Computed values

Compound & Space group & Theory & Result \\
\hline
trigonal Zn$_5$CdS$_5$Te & P3m1 & DFT-PBE & unit-cell volume (12 atoms) 269.4 Å³ \\
tetragonal AlZn$_2$PN$_4$ & I$\bar{4}$ & DFT-HSE06 & unit-cell volume (Z = 2) 166.1 Å³; volume per atom 10.38 Å³ \\